We ran DFT-r2SCAN on TiVGa [P4/nmm] and found that its interband contribution to ε2 at 3 eV is 17 and its interband contribution to ε2 at 5 eV is 8.6.